Computed values

formula & symmetry & functional & result \\
\hline
rhombohedral Sc₂Au₄ZnIn & R3̄m & r2SCAN & principal EFG component Vzz at the Sc site 0.39 ×10²¹ V/m²; asymmetry parameter η of the Sc EFG tensor 0.00; size of the Sc NMR quadrupolar coupling CQ 2.07 MHz; position of the highest-frequency peak in the scandium NQR spectrum 0.444 MHz; principal EFG component Vzz at the Zn site -1.33 ×10²¹ V/m²; asymmetry parameter η of the Zn EFG tensor 0.00 \\
triclinic RbSnSeS₂ & P1̄ & r²SCAN+rVV10 & principal EFG component Vzz at the Se site -27.3 ×10²¹ V/m²; asymmetry parameter η of the Se EFG tensor 0.84 \\
hexagonal Ni₂BiTe & P6̄m2 & r2SCAN & principal EFG component Vzz at the Ni site -2.60 ×10²¹ V/m²; asymmetry parameter η of the Ni EFG tensor 0.00; size of the Ni NMR quadrupolar coupling CQ 10.2 MHz; position of the highest-frequency peak in the nickel NQR spectrum 5.10 MHz; principal EFG component Vzz at the Bi site 27.6 ×10²¹ V/m²; asymmetry parameter η of the Bi EFG tensor 0.00 \\
rhombohedral BaHf₄Se₈ & R3̄m & r²SCAN+rVV10 & principal EFG component Vzz at the Ba site -7.93 ×10²¹ V/m²; asymmetry parameter η of the Ba EFG tensor 0.00; size of the Ba NMR quadrupolar coupling CQ 45.3 MHz; position of the highest-frequency peak in the barium NQR spectrum 22.6 MHz \\
orthorhombic Cs₂AgPdO₄ & Amm2 & r2SCAN & principal EFG component Vzz at the Ag site -4.93 ×10²¹ V/m²; asymmetry parameter η of the Ag EFG tensor 0.19 \\
LaCo2AsN & Cmcm & r2SCAN & principal EFG component Vzz at the N site 1.36 ×10²¹ V/m²; asymmetry parameter η of the N EFG tensor 0.25; size of the N NMR quadrupolar coupling CQ 0.674 MHz; position of the highest-frequency peak in the nitrogen NQR spectrum 0.547 MHz \\
rhombohedral AgTi₄S₈ & R3̄m & r2SCAN & principal EFG component Vzz at the Ag site -2.63 ×10²¹ V/m²; asymmetry parameter η of the Ag EFG tensor 0.00 \\
monoclinic FeSi₂O₆ & C2/c & r²SCAN+U+rVV10 & principal EFG component Vzz at the Fe site -2.39 ×10²¹ V/m²; asymmetry parameter η of the Fe EFG tensor 0.37 \\
monoclinic CsRbMoO₄ & P2₁/m & r2SCAN & principal EFG component Vzz at the Cs site -2.32 ×10²¹ V/m²; asymmetry parameter η of the Cs EFG tensor 0.77; size of the Cs NMR quadrupolar coupling CQ 0.192 MHz; position of the highest-frequency peak in the cesium NQR spectrum 0.039 MHz; principal EFG component Vzz at the Rb site -4.53 ×10²¹ V/m²; asymmetry parameter η of the Rb EFG tensor 0.71 \\
Na2BaCeBr8 & P2/m & r²SCAN+rVV10 & principal EFG component Vzz at the Na site 0.41 ×10²¹ V/m²; asymmetry parameter η of the Na EFG tensor 0.62; size of the Na NMR quadrupolar coupling CQ 1.02 MHz; position of the highest-frequency peak in the sodium NQR spectrum 0.542 MHz; principal EFG component Vzz at the Ba site -13.0 ×10²¹ V/m²; asymmetry parameter η of the Ba EFG tensor 0.64 \\
tetragonal Y₂CuZn₄Al₃ & P4̄m2 & r2SCAN & principal EFG component Vzz at the Y site 3.82 ×10²¹ V/m²; asymmetry parameter η of the Y EFG tensor 0.32; principal EFG component Vzz at the Cu site -0.65 ×10²¹ V/m²; asymmetry parameter η of the Cu EFG tensor 0.00; size of the Cu NMR quadrupolar coupling CQ 3.44 MHz; position of the highest-frequency peak in the copper NQR spectrum 1.72 MHz \\
La2Pt5Ga3 & Ibam & r2SCAN & principal EFG component Vzz at the La site 6.78 ×10²¹ V/m²; asymmetry parameter η of the La EFG tensor 0.41; size of the La NMR quadrupolar coupling CQ 33.8 MHz; position of the highest-frequency peak in the lanthanum NQR spectrum 7.11 MHz \\
CH5N5O & Fdd2 & r²SCAN+rVV10 & principal EFG component Vzz at the C site -1.57 ×10²¹ V/m²; asymmetry parameter η of the C EFG tensor 0.98; principal EFG component Vzz at the O site 13.1 ×10²¹ V/m²; asymmetry parameter η of the O EFG tensor 0.60; size of the O NMR quadrupolar coupling CQ 8.12 MHz; position of the highest-frequency peak in the oxygen NQR spectrum 2.29 MHz \\
tetragonal HfCu₂Al₅ & I4/mmm & r2SCAN & principal EFG component Vzz at the Hf site -1.35 ×10²¹ V/m²; asymmetry parameter η of the Hf EFG tensor 0.00; size of the Hf NMR quadrupolar coupling CQ 110 MHz; position of the highest-frequency peak in the hafnium NQR spectrum 23.6 MHz; principal EFG component Vzz at the Cu site 0.95 ×10²¹ V/m²; asymmetry parameter η of the Cu EFG tensor 0.00 \\
tetragonal NaInSnF₆ & P4₂nm & r2SCAN & principal EFG component Vzz at the Na site -1.14 ×10²¹ V/m²; asymmetry parameter η of the Na EFG tensor 0.89; size of the Na NMR quadrupolar coupling CQ 2.87 MHz; position of the highest-frequency peak in the sodium NQR spectrum 1.61 MHz; principal EFG component Vzz at the In site 7.16 ×10²¹ V/m²; asymmetry parameter η of the In EFG tensor 0.68 \\
tetragonal Ca₄Sb₂Te & I4̄2d & r²SCAN+rVV10 & principal EFG component Vzz at the Ca site -1.26 ×10²¹ V/m²; asymmetry parameter η of the Ca EFG tensor 0.31; size of the Ca NMR quadrupolar coupling CQ 1.24 MHz; position of the highest-frequency peak in the calcium NQR spectrum 0.264 MHz; principal EFG component Vzz at the Sb site 5.16 ×10²¹ V/m²; asymmetry parameter η of the Sb EFG tensor 0.72 \\
Y2ZnAl2 & P4/mbm & r2SCAN & principal EFG component Vzz at the Al site -3.06 ×10²¹ V/m²; asymmetry parameter η of the Al EFG tensor 0.46; size of the Al NMR quadrupolar coupling CQ 10.9 MHz; position of the highest-frequency peak in the aluminum NQR spectrum 3.13 MHz \\
RbCeVO5 & C2/c & r2SCAN & principal EFG component Vzz at the Rb site -4.90 ×10²¹ V/m²; asymmetry parameter η of the Rb EFG tensor 0.94; size of the Rb NMR quadrupolar coupling CQ 15.8 MHz; position of the highest-frequency peak in the rubidium NQR spectrum 9.00 MHz; principal EFG component Vzz at the Ce site 19.0 ×10²¹ V/m²; asymmetry parameter η of the Ce EFG tensor 0.96 \\
trigonal SrMnPtO₆ & P312 & r2SCAN & principal EFG component Vzz at the Sr site -3.43 ×10²¹ V/m²; asymmetry parameter η of the Sr EFG tensor 0.00; size of the Sr NMR quadrupolar coupling CQ 25.3 MHz; position of the highest-frequency peak in the strontium NQR spectrum 4.22 MHz; principal EFG component Vzz at the Mn site 0.67 ×10²¹ V/m²; asymmetry parameter η of the Mn EFG tensor 0.00 \\
orthorhombic TlLuSiS₄ & P2₁2₁2₁ & r2SCAN & principal EFG component Vzz at the Tl site 6.95 ×10²¹ V/m²; asymmetry parameter η of the Tl EFG tensor 0.10; principal EFG component Vzz at the Lu site 8.78 ×10²¹ V/m²; asymmetry parameter η of the Lu EFG tensor 0.80; size of the Lu NMR quadrupolar coupling CQ 741 MHz; position of the highest-frequency peak in the lutetium NQR spectrum 148 MHz \\
cubic BaSrYBiO₆ & F4̄3m & r2SCAN & principal EFG component Vzz at the Ba site 0.00 ×10²¹ V/m²; principal EFG component Vzz at the Sr site 0.00 ×10²¹ V/m²; principal EFG component Vzz at the Y site 0.00 ×10²¹ V/m²; principal EFG component Vzz at the Bi site 0.00 ×10²¹ V/m²; principal EFG component Vzz at the O site 6.81 ×10²¹ V/m²; asymmetry parameter η of the O EFG tensor 0.20 \\
rhombohedral CsCuF₆ & R3̄m & r2SCAN & principal EFG component Vzz at the Cs site -4.54 ×10²¹ V/m²; asymmetry parameter η of the Cs EFG tensor 0.00; size of the Cs NMR quadrupolar coupling CQ 0.376 MHz; position of the highest-frequency peak in the cesium NQR spectrum 0.081 MHz; principal EFG component Vzz at the Cu site 0.23 ×10²¹ V/m²; asymmetry parameter η of the Cu EFG tensor 0.00 \\
Ti4InGaN2 & P-6m2 & r2SCAN & principal EFG component Vzz at the In site -21.4 ×10²¹ V/m²; asymmetry parameter η of the In EFG tensor 0.00; size of the In NMR quadrupolar coupling CQ 400 MHz; position of the highest-frequency peak in the indium NQR spectrum 66.6 MHz; principal EFG component Vzz at the Ga site -14.9 ×10²¹ V/m²; asymmetry parameter η of the Ga EFG tensor 0.00 \\
La3AgN & Pnma & r²SCAN+rVV10 & principal EFG component Vzz at the Ag site 0.70 ×10²¹ V/m²; asymmetry parameter η of the Ag EFG tensor 0.85; principal EFG component Vzz at the N site -0.73 ×10²¹ V/m²; asymmetry parameter η of the N EFG tensor 0.08; size of the N NMR quadrupolar coupling CQ 0.361 MHz; position of the highest-frequency peak in the nitrogen NQR spectrum 0.278 MHz \\
tetragonal Sc₂Rh₅InGe₂ & P4/mbm & r2SCAN & principal EFG component Vzz at the Sc site -1.80 ×10²¹ V/m²; asymmetry parameter η of the Sc EFG tensor 0.54; size of the Sc NMR quadrupolar coupling CQ 9.59 MHz; position of the highest-frequency peak in the scandium NQR spectrum 1.99 MHz; principal EFG component Vzz at the In site -0.14 ×10²¹ V/m²; asymmetry parameter η of the In EFG tensor 0.00 \\
orthorhombic Y₆Ru₅Ga & Immm & r2SCAN & principal EFG component Vzz at the Ga site 1.41 ×10²¹ V/m²; asymmetry parameter η of the Ga EFG tensor 0.09; size of the Ga NMR quadrupolar coupling CQ 5.84 MHz; position of the highest-frequency peak in the gallium NQR spectrum 2.92 MHz \\
tetragonal BaIr₂GeP & I4mm & r2SCAN & principal EFG component Vzz at the Ba site -9.75 ×10²¹ V/m²; asymmetry parameter η of the Ba EFG tensor 0.00; size of the Ba NMR quadrupolar coupling CQ 55.6 MHz; position of the highest-frequency peak in the barium NQR spectrum 27.8 MHz; principal EFG component Vzz at the Ge site -4.09 ×10²¹ V/m²; asymmetry parameter η of the Ge EFG tensor 0.00 \\
tetragonal LaCuAl₃ & I4̄m2 & r2SCAN & principal EFG component Vzz at the La site 4.03 ×10²¹ V/m²; asymmetry parameter η of the La EFG tensor 0.00; size of the La NMR quadrupolar coupling CQ 20.1 MHz; position of the highest-frequency peak in the lanthanum NQR spectrum 4.30 MHz; principal EFG component Vzz at the Cu site -2.61 ×10²¹ V/m²; asymmetry parameter η of the Cu EFG tensor 0.00 \\
orthorhombic YAuSnTe₃ & Cmcm & r²SCAN+rVV10 & principal EFG component Vzz at the Y site -3.42 ×10²¹ V/m²; asymmetry parameter η of the Y EFG tensor 0.47; principal EFG component Vzz at the Sn site 4.82 ×10²¹ V/m²; asymmetry parameter η of the Sn EFG tensor 0.35 \\
rhombohedral YSc₂ & R3̄m & r2SCAN & principal EFG component Vzz at the Y site -1.35 ×10²¹ V/m²; asymmetry parameter η of the Y EFG tensor 0.00; principal EFG component Vzz at the Sc site 0.17 ×10²¹ V/m²; asymmetry parameter η of the Sc EFG tensor 0.00; size of the Sc NMR quadrupolar coupling CQ 0.885 MHz; position of the highest-frequency peak in the scandium NQR spectrum 0.190 MHz \\
monoclinic EuGdAgTe₃ & P2₁/m & r²SCAN+rVV10 & principal EFG component Vzz at the Ag site 1.76 ×10²¹ V/m²; asymmetry parameter η of the Ag EFG tensor 0.23; principal EFG component Vzz at the Eu site -5.02 ×10²¹ V/m²; asymmetry parameter η of the Eu EFG tensor 0.16; size of the Eu NMR quadrupolar coupling CQ 110 MHz; position of the highest-frequency peak in the europium NQR spectrum 32.7 MHz \\
Pt2CuGe4 & R-3m & r2SCAN & principal EFG component Vzz at the Cu site -5.41 ×10²¹ V/m²; asymmetry parameter η of the Cu EFG tensor 0.00; size of the Cu NMR quadrupolar coupling CQ 28.8 MHz; position of the highest-frequency peak in the copper NQR spectrum 14.4 MHz \\